Simulation summary

We ran MACE-MPA-0 (machine-learned potential) on Co5Ir3 [Pmm2, No. 25] and found that its cell volume V is 98.92 Å³, its number of atoms in the cell is 8 and its volume per atom is 12.37 Å³. When Cs2CdPbF6 [Fm-3m] is calculated with PET-MAD-S 1.6 (machine-learned potential), the cell volume V (40 atoms) is 800.5 Å³.